r2SCAN with HSE06 band edges predicts that interstitial O in Ta2O3(TeO3)2 (P2_1/c) (remark: further charges may be stable) has a zero-phonon energy for electron capture at a centre of charge +1 of 2.67 eV, a relaxation energy for electron capture in charge state +1 of 1.79 eV and a mean energy of the phonons coupled to electron capture by a center of charge +1 of 62 meV. r2SCAN with HSE06 band edges gives interstitial As in alpha-quartz-type gallium(III) arsenate (remark: further charges may be stable) an E_ZPL (hole capture, initial charge +2) of 2.79 eV, a Franck–Condon shift for hole capture at charge +2 of 1.95 eV, an avg. phonon energy (h⁺ capture at q = +2) of 48 meV, a Huang–Rhys factor (lower bound) for hole capture in the +2 charge state of 40.6 and a classical barrier for nonradiative hole capture in charge state +2 of 0.09 eV. r2SCAN with HSE06 band edges predicts that Fe on Li's site in LiSi2N3 (Cmc21) has an E_ZPL (hole capture, initial charge 0) of 3.78 eV, a Franck–Condon shift for hole capture at charge 0 of 0.66 eV, an avg. phonon energy (h⁺ capture at q = 0) of 85 meV, a Huang–Rhys factor (lower bound) for hole capture in the 0 charge state of 7.8, a classical barrier for nonradiative hole capture in charge state 0 of 3.71 eV and a photoluminescence peak energy for radiative recombination of a valence-band hole with the defect in charge state 0 of 3.13 eV. r2SCAN with HSE06 band edges gives a substitutional Sn impurity at the Ga site in iron trigallide (P4_2/mnm) (site 8j at 0.34 0.34 0.26) an E_ZPL (hole capture, initial charge 0) of 0.66 eV, a Franck–Condon shift for hole capture at charge 0 of 0.10 eV, a photoluminescence peak energy for radiative recombination of a valence-band hole with the defect in charge state 0 of 0.56 eV and an emission FWHM at 300 K for hole capture in charge state 0 of 0.17 eV. r2SCAN with HSE06 band edges predicts that a substitutional F impurity at the O site in double perovskite Ba2ScSbO6 has an E_ZPL (hole capture, initial charge -1) of 3.76 eV, a Franck–Condon shift for hole capture at charge -1 of 1.23 eV, an avg. phonon energy (h⁺ capture at q = -1) of 73 meV, a Huang–Rhys factor (lower bound) for hole capture in the -1 charge state of 16.9 and a photoluminescence peak energy for radiative recombination of a valence-band hole with the defect in charge state -1 of 2.53 eV. r2SCAN with HSE06 band edges predicts that a substitutional N impurity at the O site in KNaSmTaO5 (P4/nmm) (site 2c at 0.25 0.25 0.96) has a zero-phonon energy for electron capture at a centre of charge 0 of 3.21 eV, a relaxation energy for electron capture in charge state 0 of 1.05 eV, a mean energy of the phonons coupled to electron capture by a center of charge 0 of 65 meV, a lower limit of the Huang-Rhys parameter for electron capture at q = 0 of 16.0, a classical electron capture barrier for charge state 0 of 1.12 eV and a PL band maximum ħω_max for radiative capture of a CBM electron in charge state 0 of 2.17 eV. r2SCAN with HSE06 band edges predicts that Si on V's site in Ta9VO25 (I-4) (remark: further charges may be stable) has a zero-phonon energy for electron capture at a centre of charge 0 of 3.09 eV, a relaxation energy for electron capture in charge state 0 of 1.41 eV, a mean energy of the phonons coupled to electron capture by a center of charge 0 of 63 meV, a lower limit of the Huang-Rhys parameter for electron capture at q = 0 of 22.3, a classical electron capture barrier for charge state 0 of 0.50 eV and a PL band maximum ħω_max for radiative capture of a CBM electron in charge state 0 of 1.68 eV. r2SCAN with HSE06 band edges predicts that O vacancy in Sr2DyNbO6 (P21/c) (site 4e at 0.18 0.02 0.27) (remark: further charges may be stable) has an E_ZPL (hole capture, initial charge +1) of 3.54 eV, a Franck–Condon shift for hole capture at charge +1 of 1.06 eV, an avg. phonon energy (h⁺ capture at q = +1) of 53 meV, a Huang–Rhys factor (lower bound) for hole capture in the +1 charge state of 20.2, a classical barrier for nonradiative hole capture in charge state +1 of 1.44 eV and a photoluminescence peak energy for radiative recombination of a valence-band hole with the defect in charge state +1 of 2.48 eV. r2SCAN+rVV10 with HSE06 band edges predicts that a substitutional Zr impurity at the Sc site in Sc2TeS2 (Immm) (remark: further charges may be stable) has an E_ZPL (hole capture, initial charge 0) of 1.23 eV, a Franck–Condon shift for hole capture at charge 0 of 0.20 eV, an avg. phonon energy (h⁺ capture at q = 0) of 29 meV, a Huang–Rhys factor (lower bound) for hole capture in the 0 charge state of 6.8, a classical barrier for nonradiative hole capture in charge state 0 of 1.34 eV and a photoluminescence peak energy for radiative recombination of a valence-band hole with the defect in charge state 0 of 1.03 eV. r2SCAN+rVV10 with HSE06 band edges gives a substitutional N impurity at the Se site in zincblende magnesium selenide (remark: further charges may be stable) a zero-phonon energy for electron capture at a centre of charge 0 of 2.55 eV, a relaxation energy for electron capture in charge state 0 of 0.64 eV, a mean energy of the phonons coupled to electron capture by a center of charge 0 of 40 meV, a lower limit of the Huang-Rhys parameter for electron capture at q = 0 of 15.9, a classical electron capture barrier for charge state 0 of 1.44 eV and a PL band maximum ħω_max for radiative capture of a CBM electron in charge state 0 of 1.91 eV. r2SCAN with HSE06 band edges gives a substitutional Mg impurity at the Ga site in Ga7AlO12 (P-1) (site 2i at 0.28 0.04 0.04) (remark: further charges may be stable) a zero-phonon energy for electron capture at a centre of charge 0 of 3.08 eV, a relaxation energy for electron capture in charge state 0 of 1.16 eV, a mean energy of the phonons coupled to electron capture by a center of charge 0 of 57 meV, a lower limit of the Huang-Rhys parameter for electron capture at q = 0 of 20.2, a classical electron capture barrier for charge state 0 of 0.80 eV and a PL band maximum ħω_max for radiative capture of a CBM electron in charge state 0 of 1.92 eV. r2SCAN with HSE06 band edges gives O on Sb's site in Zr2Pt2GaSb (I-42d) (remark: further charges may be stable) an E_ZPL (hole capture, initial charge -2) of 0.99 eV, a Franck–Condon shift for hole capture at charge -2 of 0.10 eV, an avg. phonon energy (h⁺ capture at q = -2) of 23 meV, a Huang–Rhys factor (lower bound) for hole capture in the -2 charge state of 4.6, a classical barrier for nonradiative hole capture in charge state -2 of 1.91 eV and a photoluminescence peak energy for radiative recombination of a valence-band hole with the defect in charge state -2 of 0.89 eV. r2SCAN with HSE06 band edges predicts that P vacancy in chalcopyrite CdGeP2 (I-42d) has a zero-phonon energy for electron capture at a centre of charge 0 of 0.96 eV, a relaxation energy for electron capture in charge state 0 of 0.31 eV, a mean energy of the phonons coupled to electron capture by a center of charge 0 of 21 meV, a classical electron capture barrier for charge state 0 of 0.33 eV, a PL band maximum ħω_max for radiative capture of a CBM electron in charge state 0 of 0.65 eV and a PL FWHM (300 K, electron capture, initial charge 0) of 0.31 eV. r2SCAN with HSE06 band edges gives the O vacancy in barium metaantimonate (P-31m) an E_ZPL (hole capture, initial charge +1) of 2.55 eV, a Franck–Condon shift for hole capture at charge +1 of 1.53 eV, an avg. phonon energy (h⁺ capture at q = +1) of 41 meV, a Huang–Rhys factor (lower bound) for hole capture in the +1 charge state of 36.9, a classical barrier for nonradiative hole capture in charge state +1 of 0.17 eV and a photoluminescence peak energy for radiative recombination of a valence-band hole with the defect in charge state +1 of 1.03 eV. HSE06 hybrid DFT predicts that a substitutional N impurity at the O site in orthorhombic strontium zirconium trioxide (Pnma) (site 8d at 0.21 0.54 0.71) (remark: further charges may be stable) has a zero-phonon energy for electron capture at a centre of charge 0 of 3.20 eV, a relaxation energy for electron capture in charge state 0 of 1.19 eV, a mean energy of the phonons coupled to electron capture by a center of charge 0 of 55 meV, a lower limit of the Huang-Rhys parameter for electron capture at q = 0 of 21.7, a classical electron capture barrier for charge state 0 of 0.84 eV and a PL band maximum ħω_max for radiative capture of a CBM electron in charge state 0 of 2.00 eV. r2SCAN+rVV10 with HSE06 band edges gives the H interstitial in InSiSe3 (C2/m) a zero-phonon energy for electron capture at a centre of charge 0 of 0.99 eV and a relaxation energy for electron capture in charge state 0 of 0.76 eV. r2SCAN+rVV10 with HSE06 band edges predicts that S vacancy in SrSbS2F (P-1) (site 2i at 0.22 0.96 0.19) (remark: further charges may be stable) has an E_ZPL (hole capture, initial charge +1) of 1.32 eV, a Franck–Condon shift for hole capture at charge +1 of 1.08 eV, an avg. phonon energy (h⁺ capture at q = +1) of 15 meV, a Huang–Rhys factor (lower bound) for hole capture in the +1 charge state of 72.0 and a classical barrier for nonradiative hole capture in charge state +1 of 0.01 eV. r2SCAN with HSE06 band edges gives a substitutional C impurity at the O site in La4SiO8 (Pnma) (site 4c at 0.34 0.25 0.76) (remark: further charges may be stable) a zero-phonon energy for electron capture at a centre of charge +3 of 2.95 eV, a relaxation energy for electron capture in charge state +3 of 1.19 eV, a mean energy of the phonons coupled to electron capture by a center of charge +3 of 79 meV, a lower limit of the Huang-Rhys parameter for electron capture at q = +3 of 15.1, a classical electron capture barrier for charge state +3 of 0.65 eV and a PL band maximum ħω_max for radiative capture of a CBM electron in charge state +3 of 1.76 eV. HSE06 hybrid DFT predicts that a substitutional Ru impurity at the Ti site in lead zirconate titanate 50/50 (R3m) has an E_ZPL (hole capture, initial charge -1) of 2.06 eV, a Franck–Condon shift for hole capture at charge -1 of 0.79 eV, an avg. phonon energy (h⁺ capture at q = -1) of 71 meV, a classical barrier for nonradiative hole capture in charge state -1 of 0.51 eV, a photoluminescence peak energy for radiative recombination of a valence-band hole with the defect in charge state -1 of 1.27 eV and an emission FWHM at 300 K for hole capture in charge state -1 of 0.60 eV. r2SCAN with HSE06 band edges predicts that C on Si's site in alpha-Si3N4 (P31c) (site 6c at 0.08 0.51 0) has an E_ZPL (hole capture, initial charge -1) of 4.39 eV, a Franck–Condon shift for hole capture at charge -1 of 1.10 eV, an avg. phonon energy (h⁺ capture at q = -1) of 74 meV, a Huang–Rhys factor (lower bound) for hole capture in the -1 charge state of 14.9, a classical barrier for nonradiative hole capture in charge state -1 of 2.46 eV and a photoluminescence peak energy for radiative recombination of a valence-band hole with the defect in charge state -1 of 3.29 eV. r2SCAN with HSE06 band edges gives interstitial O in Ba2Mg(BO3)2 (R-3m) (remark: further charges may be stable) a zero-phonon energy for electron capture at a centre of charge -1 of 4.32 eV, a relaxation energy for electron capture in charge state -1 of 1.34 eV, a mean energy of the phonons coupled to electron capture by a center of charge -1 of 91 meV, a lower limit of the Huang-Rhys parameter for electron capture at q = -1 of 14.7, a classical electron capture barrier for charge state -1 of 1.66 eV and a PL band maximum ħω_max for radiative capture of a CBM electron in charge state -1 of 2.98 eV. r2SCAN+rVV10 with HSE06 band edges predicts that a substitutional Li impurity at the Sr site in SrThBr6 (Pmma) (remark: further charges may be stable) has a zero-phonon energy for electron capture at a centre of charge 0 of 2.62 eV, a relaxation energy for electron capture in charge state 0 of 1.31 eV, a mean energy of the phonons coupled to electron capture by a center of charge 0 of 17 meV, a lower limit of the Huang-Rhys parameter for electron capture at q = 0 of 79.2, a classical electron capture barrier for charge state 0 of 0.33 eV and a PL band maximum ħω_max for radiative capture of a CBM electron in charge state 0 of 1.31 eV. r2SCAN+rVV10 with HSE06 band edges gives the S vacancy in lead monosulfide (Cmcm) (remark: further charges may be stable) an E_ZPL (hole capture, initial charge +1) of 0.95 eV, a Franck–Condon shift for hole capture at charge +1 of 0.62 eV, an avg. phonon energy (h⁺ capture at q = +1) of 12 meV, a Huang–Rhys factor (lower bound) for hole capture in the +1 charge state of 52.7 and a classical barrier for nonradiative hole capture in charge state +1 of 0.04 eV. r2SCAN with HSE06 band edges predicts that a substitutional Al impurity at the Zr site in Zr3O3N2 (Cm) (site 2a at 0.72 0 0.87) (remark: further charges may be stable) has a zero-phonon energy for electron capture at a centre of charge 0 of 3.43 eV, a relaxation energy for electron capture in charge state 0 of 0.89 eV, a mean energy of the phonons coupled to electron capture by a center of charge 0 of 59 meV, a lower limit of the Huang-Rhys parameter for electron capture at q = 0 of 15.0, a classical electron capture barrier for charge state 0 of 1.81 eV and a PL band maximum ħω_max for radiative capture of a CBM electron in charge state 0 of 2.54 eV.